Computed values

When D03 Mg$_{3}$La is calculated with r²SCAN, the vib. entropy (50 K) is 15.2 J/(mol K), the vib. entropy (100 K) is 47.2 J/(mol K), the vib. entropy (200 K) is 101.2 J/(mol K), the vib. entropy (298 K) is 138.0 J/(mol K), the vib. entropy (600 K) is 205.6 J/(mol K) and the vib. entropy (1000 K) is 256.0 J/(mol K).

We ran r²SCAN on GaMgSb (Pnma) and found that its vib. entropy (50 K) is 24.6 J/(mol K), its vib. entropy (100 K) is 57.6 J/(mol K), its vib. entropy (200 K) is 102.3 J/(mol K), its vib. entropy (298 K) is 130.8 J/(mol K), its vib. entropy (600 K) is 182.1 J/(mol K) and its vib. entropy (1000 K) is 220.2 J/(mol K).

When beta-NaFeO2-type ZnGeN$_{2}$ is calculated with r²SCAN, the vib. entropy (50 K) is 2.8 J/(mol K), the vib. entropy (100 K) is 14.8 J/(mol K), the vib. entropy (200 K) is 42.8 J/(mol K), the vib. entropy (298 K) is 67.6 J/(mol K), the vib. entropy (600 K) is 124.4 J/(mol K) and the vib. entropy (1000 K) is 172.4 J/(mol K).

When In$_{3}$Y$_{2}$LaTe$_{6}$ (C2/m) is calculated with r2SCAN+rVV10, the vib. entropy (50 K) is 126 J/(mol K), the vib. entropy (100 K) is 282 J/(mol K), the vib. entropy (200 K) is 474 J/(mol K), the vib. entropy (298 K) is 590 J/(mol K), the vib. entropy (600 K) is 798 J/(mol K) and the vib. entropy (1000 K) is 950 J/(mol K).

We ran r²SCAN on Pt$_{5}$Ca (P6/mmm) and found that its vib. entropy (50 K) is 39.6 J/(mol K), its vib. entropy (100 K) is 103.2 J/(mol K), its vib. entropy (200 K) is 192.6 J/(mol K), its vib. entropy (298 K) is 249.0 J/(mol K), its vib. entropy (600 K) is 352.2 J/(mol K) and its vib. entropy (1000 K) is 427.8 J/(mol K).

We ran r2SCAN+rVV10 on GaInAg$_{2}$Se$_{4}$ (I$\bar{4}$) and found that its vib. entropy (50 K) is 72.0 J/(mol K), its vib. entropy (100 K) is 152.0 J/(mol K), its vib. entropy (200 K) is 266.4 J/(mol K), its vib. entropy (298 K) is 341.6 J/(mol K), its vib. entropy (600 K) is 477.6 J/(mol K) and its vib. entropy (1000 K) is 579.2 J/(mol K).

When CaSr$_{4}$O$_{5}$ (I4/m) is calculated with r²SCAN, the vib. entropy (50 K) is 15 J/(mol K), the vib. entropy (100 K) is 68 J/(mol K), the vib. entropy (200 K) is 178 J/(mol K), the vib. entropy (298 K) is 262 J/(mol K), the vib. entropy (600 K) is 425 J/(mol K) and the vib. entropy (1000 K) is 550 J/(mol K).

We ran r²SCAN on Sr2Ga2SiO7 (P21) and found that its vib. entropy (50 K) is 18 J/(mol K), its vib. entropy (100 K) is 67 J/(mol K), its vib. entropy (200 K) is 164 J/(mol K), its vib. entropy (298 K) is 245 J/(mol K), its vib. entropy (600 K) is 419 J/(mol K) and its vib. entropy (1000 K) is 563 J/(mol K).

When Sc$_{2}$Te (Pnma) is calculated with r²SCAN, the vib. entropy (50 K) is 9.9 J/(mol K), the vib. entropy (100 K) is 34.5 J/(mol K), the vib. entropy (200 K) is 75.3 J/(mol K), the vib. entropy (298 K) is 102.9 J/(mol K), the vib. entropy (600 K) is 153.6 J/(mol K) and the vib. entropy (1000 K) is 191.4 J/(mol K).

We ran r2SCAN+U on VGaF$_{6}$ (R$\bar{3}$) and found that its vib. entropy (50 K) is 8.8 J/(mol K), its vib. entropy (100 K) is 38.4 J/(mol K), its vib. entropy (200 K) is 109.6 J/(mol K), its vib. entropy (298 K) is 168.8 J/(mol K), its vib. entropy (600 K) is 292.8 J/(mol K) and its vib. entropy (1000 K) is 391.2 J/(mol K).

We ran r²SCAN on GaIrRuTi (F$\bar{4}$3m) and found that its vib. entropy (50 K) is 6.4 J/(mol K), its vib. entropy (100 K) is 30.8 J/(mol K), its vib. entropy (200 K) is 80.0 J/(mol K), its vib. entropy (298 K) is 115.2 J/(mol K), its vib. entropy (600 K) is 182.0 J/(mol K) and its vib. entropy (1000 K) is 232.4 J/(mol K).

When PtCu$_{2}$Y$_{2}$SrBa$_{2}$O$_{10}$ (C2/m) is calculated with r²SCAN, the vib. entropy (50 K) is 34 J/(mol K), the vib. entropy (100 K) is 119 J/(mol K), the vib. entropy (200 K) is 290 J/(mol K), the vib. entropy (298 K) is 425 J/(mol K), the vib. entropy (600 K) is 707 J/(mol K) and the vib. entropy (1000 K) is 929 J/(mol K).

When ReTm$_{6}$O$_{12}$ (R$\bar{3}$) is calculated with r²SCAN, the vib. entropy (50 K) is 36 J/(mol K), the vib. entropy (100 K) is 118 J/(mol K), the vib. entropy (200 K) is 281 J/(mol K), the vib. entropy (298 K) is 418 J/(mol K), the vib. entropy (600 K) is 707 J/(mol K) and the vib. entropy (1000 K) is 940 J/(mol K).

We ran r2SCAN+rVV10 on ScNH$_{3}$Cl$_{3}$ (P$\bar{1}$) and found that its vib. entropy (50 K) is 23.2 J/(mol K), its vib. entropy (100 K) is 63.2 J/(mol K), its vib. entropy (200 K) is 132.0 J/(mol K), its vib. entropy (298 K) is 181.6 J/(mol K), its vib. entropy (600 K) is 281.6 J/(mol K) and its vib. entropy (1000 K) is 364.0 J/(mol K).

We ran r2SCAN+rVV10 on USr$_{2}$Cs$_{3}$Se$_{6}$ (C2/m) and found that its vib. entropy (50 K) is 101 J/(mol K), its vib. entropy (100 K) is 242 J/(mol K), its vib. entropy (200 K) is 428 J/(mol K), its vib. entropy (298 K) is 544 J/(mol K), its vib. entropy (600 K) is 750 J/(mol K) and its vib. entropy (1000 K) is 902 J/(mol K).

When RuBa$_{2}$OF$_{6}$ (Cc) is calculated with r²SCAN, the vib. entropy (50 K) is 29 J/(mol K), the vib. entropy (100 K) is 90 J/(mol K), the vib. entropy (200 K) is 198 J/(mol K), the vib. entropy (298 K) is 279 J/(mol K), the vib. entropy (600 K) is 439 J/(mol K) and the vib. entropy (1000 K) is 563 J/(mol K).

We ran r²SCAN on Ho2CuGe4O12 (P-1) and found that its vib. entropy (50 K) is 28 J/(mol K), its vib. entropy (100 K) is 103 J/(mol K), its vib. entropy (200 K) is 253 J/(mol K), its vib. entropy (298 K) is 378 J/(mol K), its vib. entropy (600 K) is 656 J/(mol K) and its vib. entropy (1000 K) is 884 J/(mol K).

We ran r2SCAN+rVV10 on Al$_{2}$BaSe$_{2}$S$_{2}$ (Cccm) and found that its vib. entropy (50 K) is 29.4 J/(mol K), its vib. entropy (100 K) is 79.1 J/(mol K), its vib. entropy (200 K) is 161.0 J/(mol K), its vib. entropy (298 K) is 220.5 J/(mol K), its vib. entropy (600 K) is 334.6 J/(mol K) and its vib. entropy (1000 K) is 422.1 J/(mol K).

We ran r2SCAN+rVV10 on BiCaSr$_{2}$N (P4/mmm) and found that its vib. entropy (50 K) is 28.0 J/(mol K), its vib. entropy (100 K) is 74.0 J/(mol K), its vib. entropy (200 K) is 141.5 J/(mol K), its vib. entropy (298 K) is 186.5 J/(mol K), its vib. entropy (600 K) is 271.0 J/(mol K) and its vib. entropy (1000 K) is 334.0 J/(mol K).

We ran r2SCAN+U on Ti$_{2}$NiMgO$_{6}$ (R3) and found that its vib. entropy (50 K) is 4 J/(mol K), its vib. entropy (100 K) is 24 J/(mol K), its vib. entropy (200 K) is 91 J/(mol K), its vib. entropy (298 K) is 156 J/(mol K), its vib. entropy (600 K) is 303 J/(mol K) and its vib. entropy (1000 K) is 423 J/(mol K).

When CsB$_{3}$H$_{8}$ (Cmcm) is calculated with r²SCAN, the vib. entropy (50 K) is 30 J/(mol K), the vib. entropy (100 K) is 67 J/(mol K), the vib. entropy (200 K) is 121 J/(mol K), the vib. entropy (298 K) is 163 J/(mol K), the vib. entropy (600 K) is 271 J/(mol K) and the vib. entropy (1000 K) is 380 J/(mol K).

We ran r2SCAN+rVV10 on chalcopyrite AlLiTe$_{2}$ and found that its vib. entropy (50 K) is 24.8 J/(mol K), its vib. entropy (100 K) is 55.2 J/(mol K), its vib. entropy (200 K) is 103.6 J/(mol K), its vib. entropy (298 K) is 138.0 J/(mol K), its vib. entropy (600 K) is 204.4 J/(mol K) and its vib. entropy (1000 K) is 254.4 J/(mol K).

We ran r2SCAN+rVV10 on CaRbSb (P4/nmm) and found that its vib. entropy (50 K) is 29.1 J/(mol K), its vib. entropy (100 K) is 64.5 J/(mol K), its vib. entropy (200 K) is 110.7 J/(mol K), its vib. entropy (298 K) is 139.2 J/(mol K), its vib. entropy (600 K) is 190.8 J/(mol K) and its vib. entropy (1000 K) is 228.9 J/(mol K).

We ran r²SCAN on Zr5CuSn3 (P63/mcm) and found that its vib. entropy (50 K) is 36.9 J/(mol K), its vib. entropy (100 K) is 119.7 J/(mol K), its vib. entropy (200 K) is 248.4 J/(mol K), its vib. entropy (298 K) is 332.1 J/(mol K), its vib. entropy (600 K) is 485.1 J/(mol K) and its vib. entropy (1000 K) is 599.4 J/(mol K).